* LaYO2F2 (P4mm): RPA@r2SCAN (remark: doubtful: the cell and its end members may not have kept one structure) mixing energy relative to YOF and LaOF in the P4/nmm structure 29.19 meV/atom